Simulation summary

HSE06 run on NbRh2 (Cmmm, No. 65) finished: unit cell volume (12 atoms) = 176.3 Å³, volume per atom = 14.69 Å³
PBEsol run on Sr6Pt2Au (P-31m, No. 162) finished: unit cell volume (9 atoms) = 335.8 Å³
PBEsol run on CaMg2N2 (P-3m1) finished: unit cell volume = 65.00 Å³, number of formula units Z = 1
r2SCAN run on zinc-blende AlP (F-43m) finished: unit cell volume = 163.9 Å³, number of formula units Z = 4